Task: estimate the r2SCAN+rVV10 result for cubic ZnMnCr4Te8 (F-43m, #216) (calculated at 600 K).
Answer: median phonon MFP for thermal transport 56 nm, median phonon group velocity (heat-carrying modes) 1.9 km/s and median relaxation time of heat-carrying phonons 28 ps

Q: What does HSE06 + spin-orbit coupling give for CB electrons in monoclinic Mg2Cd2Te3Se (C2, #5)?
A: The 300 K Seebeck coefficient when doped to 1e+18 carriers per cubic centimeter is -262 μV/K, the 300 K Seebeck coefficient when doped to 1e+19 carriers per cubic centimeter is -100 μV/K and the 300 K Seebeck coefficient when doped to 1e+20 carriers per cubic centimeter is -26 μV/K.

Q: What does r2SCAN give for monoclinic ScZrMn3Co (Cm, #8)?
A: The shear modulus G is 70 GPa and the modulus of elasticity in tension is 167 GPa.

Q: What does PBEsol give for rhombohedral Hg4BeSeTe4 (R3m, #160)?
A: The computed band gap Eg is 0.00 eV.

Q: What does HSE06 give for trigonal AgMnSe2 (P-3m1, #164)?
A: The computed energy gap for one spin direction is 2.34 eV.

Q: What does r2SCAN give for Sc6Pd7Al16 (Fm-3m)?
A: The elastic stiffness constant C11 is 194 GPa, the elastic stiffness constant C12 is 87.7 GPa and the elastic stiffness constant C44 is 81.5 GPa.

Task: estimate the r2SCAN result for Sc2HfCo2 (C2/c).
Answer: abs(CQ) for Hf 1870 MHz, position of the highest-frequency peak in the hafnium NQR spectrum 383 MHz, main component Vzz of the EFG tensor at Co 2.24 ×10²¹ V/m², Co quadrupolar asymmetry parameter ηQ 0.23, abs(CQ) for Co 22.7 MHz and position of the highest-frequency peak in the cobalt NQR spectrum 4.84 MHz

Q: What does r2SCAN give for the (11-20) surface of MgZn3Te4 (P3m1) (8.7 Å film)?
A: The surface electron affinity is 3.04 eV.

Task: estimate the r2SCAN result for tetragonal MoAlP (I4mm, #107).
Answer: ε2^inter(3 eV) 27 and ε2^inter(5 eV) 19

Q: What does r2SCAN give for TlSb(AsO4)2 (P-3)?
A: The first-neighbor distance r(As–O) is 1.63 angstrom, the first-neighbor distance r(Sb–O) is 1.97 angstrom and the first-neighbor distance r(Tl–O) is 3.03 angstrom.

Q: What does RS-DDH give for Sr2As2O2S3 (C2/m)?
A: The computed direct band gap is 1.985 eV.

Task: estimate the HSE06 result for Al4P3As (Pmm2).
Answer: ΔEf -0.70 eV/atom